DFT results

compound  space group  case  method  remark  result
C6H4I2N2O2  P21/c  -  r2SCAN+rVV10  -  distance between the nearest hydrogen and nitrogen atoms 1.01 Å; distance between the nearest carbon and hydrogen atoms 1.08 Å; distance between the nearest oxygen and nitrogen atoms 1.22 Å; distance between the nearest carbon and nitrogen atoms 1.37 Å; shortest C–C bond length 1.38 Å; distance between the nearest carbon and iodine atoms 2.09 Å
YCuSnS3  Cmcm  -  r²SCAN  -  distance between the nearest copper and sulfur atoms 2.31 Å; distance between the nearest yttrium and sulfur atoms 2.74 Å; distance between the nearest tin and sulfur atoms 2.98 Å
ZrSnS3Te  P3m1  -  rVV10  -  mean atomic volume 25.6 Å³/atom
ordered YSn0.5Si0.5  P21/m  -  r²SCAN  -  resistivity–mean free path product along the worst axis 92.1 ×10⁻¹⁶ Ω m²
Ca2Pd2Al3  C2/m  -  r²SCAN  -  intensity reflection coefficient at 450 nm 48 %; intensity reflection coefficient at 550 nm 52 %; intensity reflection coefficient at 633 nm 59 %; intensity reflection coefficient at 650 nm 60 %
NaCaBrCl2  P21/m  -  r2SCAN+rVV10  -  me* 0.45 m_0
Na2InGaTe4  I-4  -  r2SCAN+rVV10  -  ΔHf -0.69 eV/atom
Ga5Al2SbAs6  R3m  +1% [11-20] uniaxial strain  r²SCAN  without LO-TO splitting  ω_max(Γ) 378 cm^-1